First-principles data

## LiSrTa$_{2}$O$_{6}$F (Imma)
r2SCAN shifted to the HSE06 gap results
static refractive index n(0): 1.96
electronic contribution to the dielectric constant: 3.83
refractive index n (λ = 589 nm): 2.00
double refraction at long wavelengths: 0.050
birefringence at 589 nm: 0.057
Abbe value: 31

## Sr$_{2}$SeS (P4/mmm), n-type carriers
HSE06 with spin–orbit coupling results
Seebeck coefficient α for a doping density of 1e+18/cm³ at 900 K: -633 μV/K
Seebeck coefficient α for a doping density of 1e+19/cm³ at 900 K: -435 μV/K
Seebeck coefficient α for a doping density of 1e+20/cm³ at 900 K: -242 μV/K
Seebeck coefficient α for a doping density of 1e+21/cm³ at 900 K: -86 μV/K

## Mn$_{4}$Co$_{3}$Ni (P4/mmm)
GGA-PBEsol results
magnetic moment: 2.07 μB/atom

## C$_{13}$H$_{10}$FNO (P2$_{1}$)
r2SCAN+rVV10 results
shortest H–N distance: 1.01 Å
shortest C–H distance: 1.08 Å
shortest C–O distance: 1.23 Å
shortest C–F distance: 1.35 Å
nearest-neighbour spacing d(C–C): 1.38 Å